Task: estimate the DFT (r2SCAN) result for CaIn2Ge2 [P-3m1].
Answer: E_form -0.37 eV per atom